Computed values

crystal & symmetry & theory & remark & result \\
\hline
AuCuIn & Cmcm & GGA-PBE & - & unit cell volume 211.7 Å³; number of atoms in the cell 12 \\
Li$_{4}$LuLa$_{3}$O$_{4}$ & I4mm, no. 107 & SevenNet-l3i5 (machine-learned potential) & doubtful: it relaxed to a cell whose proportions differ from the given one's by over 8% & volume of the conventional unit cell 622.3 Å³; number of formula units Z 2; volume per atom 25.93 Å³ \\
SrLaCoFeO6 & R3 & r2SCAN+U & - & volume of the unit cell (hexagonal axes) 342.0 Å³; number of formula units Z 3 \\
Sc2Mo & I4/mmm & GGA-PBEsol & - & volume of the unit cell (6 atoms) 120.7 Å³ \\
Zr$_{5}$BN$_{4}$ & R$\bar{3}$m, no. 166 & r²SCAN & - & unit-cell volume (hexagonal axes, 30 atoms) 377.4 Å³ \\
Ru$_{2}$SrO$_{6}$ & P$\bar{3}$1m, no. 162 & MACE-MPA-0 (machine-learned potential) & - & volume of the conventional unit cell 131.0 Å³; number of formula units Z 1 \\
Ga$_{2}$IrRu & Fm$\bar{3}$m, no. 225 & PET-OMAD-S (machine-learned potential) & - & cell volume V (Z = 4) 215.9 Å³ \\
Fe$_{3}$CrAs$_{3}$ & Cmcm, no. 63 & r2SCAN+rVV10 & - & cell volume (56 atoms) 839.4 Å³ \\
Tl$_{2}$PdF$_{6}$ & Fm$\bar{3}$m, no. 225 & BLYP & - & volume of the unit cell (36 atoms) 704.3 Å³; volume per atom 19.57 Å³ \\
Ba3CaSi2 & P21/m & GGA-PBE & - & unit cell volume 428.4 Å³; number of formula units Z 2 \\
antiperovskite Ba3SnO & Pm-3m & SCAN+rVV10 & - & unit-cell volume (5 atoms) 160.4 Å³ \\
AgBaF$_{5}$ & P$\bar{1}$, no. 2 & GGA-PBEsol & - & volume of the unit cell (Z = 2) 222.4 Å³ \\
Ni$_{2}$MoTaTi$_{2}$ & P4mm, no. 99 & PET-OMat-S (machine-learned potential) & - & conventional cell volume (Z = 1) 88.02 Å³ \\
Li2TaNbO6 & R3 & GGA-PBE & - & volume of the conventional unit cell (hexagonal axes) 325.2 Å³; number of formula units Z 3; volume per atom 10.84 Å³ \\
ScGa$_{3}$O$_{6}$ & R3, no. 146 & GGA-PBE & - & unit cell volume (hexagonal axes) 315.8 Å³; number of formula units Z 3 \\
ordered Rb$_{0.5}$Na$_{0.5}$FeO$_{2}$ & I$\bar{4}$, no. 82 & r²SCAN & - & unit-cell volume (16 atoms) 243.2 Å³; volume per atom 15.20 Å³ \\
AlInB6N8 & Cm & PET-OMat-S (machine-learned potential) & - & volume of the unit cell (32 atoms) 266.2 Å³ \\
Al$_{2}$AsBi & P3m1, no. 156 & PBE+D3(BJ) & - & unit cell volume (4 atoms) 109.4 Å³ \\
chalcopyrite ZnGeP$_{2}$ & I$\bar{4}$2d, no. 122 & GGA-PBEsol & - & unit-cell volume (16 atoms) 315.3 Å³ \\
InSc$_{4}$YN$_{6}$ & C2/m, no. 12 & SevenNet-0 (machine-learned potential) & - & volume of the unit cell 295.0 Å³; number of atoms in the cell 24; volume per atom 12.29 Å³ \\
Pd4AlGe3 & Cm & r²SCAN & - & unit cell volume (16 atoms) 260.5 Å³ \\
Si & - & LDA & - & cell volume (8 atoms) 157.5 Å³ \\
SeO$_{4}$ & C2/c, no. 15 & rVV10 & not the ground state & volume of the conventional unit cell 299.7 Å³; number of formula units Z 4; volume per atom 14.99 Å³ \\
NiPt$_{2}$Ti$_{3}$Si$_{3}$ & P3m1, no. 156 & GGA-PBEsol & - & unit cell volume 141.9 Å³; number of atoms in the cell 9 \\
ZnSiAs$_{2}$ & R3m, no. 160 & PBEsol+D3(BJ) & - & conventional cell volume (hexagonal axes, Z = 3) 251.8 Å³ \\
ilmenite-type TiMnO$_{3}$ & - & SevenNet-l3i5 (machine-learned potential) & - & volume of the conventional unit cell (hexagonal axes) 337.8 Å³; number of formula units Z 6 \\
Ga$_{6}$InZn$_{6}$ & Immm, no. 71 & r²SCAN & - & unit cell volume 443.3 Å³; number of atoms in the cell 26 \\
Cr$_{3}$CoTe$_{6}$ & P$\bar{3}$1c, no. 163 & r²SCAN & - & unit-cell volume 486.4 Å³; number of atoms in the cell 20; volume per atom 24.32 Å³ \\
Ga5AlP4Sb2 & P3m1 & r²SCAN & - & unit cell volume (12 atoms) 276.0 Å³ \\
TiZr$_{5}$N$_{6}$ & Pmmm, no. 47 & r²SCAN & - & volume of the conventional unit cell 140.3 Å³; number of atoms in the cell 12 \\
ordered AlP$_{0.5}$As$_{0.5}$ & P3m1, no. 156 & GGA-PBEsol & - & cell volume V 259.9 Å³; number of atoms in the cell 12; volume per atom 21.66 Å³ \\
RuKF$_{6}$ & R$\bar{3}$m, no. 166 & r²SCAN & - & unit cell volume (hexagonal axes, 24 atoms) 357.6 Å³ \\